First-principles data

Task: estimate the r2SCAN+rVV10 result for cubic BaF2(111) on cubic Ir(110) (remark: an idealized interface; this method failed its lab check).
Answer: inverse interface capacitance with frozen ions -1.2 m²/F and added equivalent oxide thickness with frozen ions -0.4 Å

Q: What does r2SCAN+rVV10 give for trigonal SiO2(10-10) on hexagonal Ru(0001) (remark: an idealized interface; this method failed its lab check)?
A: The inverse interface capacitance with frozen ions is -3.1 m²/F and the added equivalent oxide thickness with frozen ions is -1.1 Å.